Computed values

Hf₃ZrNi₄Ga₂Sb₂ (C2, #5) was studied in HSE, where its minimum first-shell distance around Sb equals 2.562 Å and its d_max from Sb to its first coordination shell equals 2.577 Å.